formula  system  method  remark  result
amorphous HfSiO4  B on Si's site  HSE06 hybrid DFT  this method failed its lab check; a learned potential made the glass  std. dev. of the 0/-1 charge transition level (above VBM, over sites) 0.33 eV
amorphous Ta₂₈.₅₇O₇₁.₄₃ (at.%)  substitutional selenium impurity at the oxygen site  HSE06 hybrid DFT  this method failed its lab check; a learned potential made the glass  std. dev. of the +2/+1 charge transition level (above VBM, over sites) 0.66 eV; std. dev. of the +1/0 charge transition level (above VBM, over sites) 0.41 eV; std. dev. of the 0/-1 charge transition level (above VBM, over sites) 0.18 eV; std. dev. of the +2/0 charge transition level (above VBM, over sites) 0.46 eV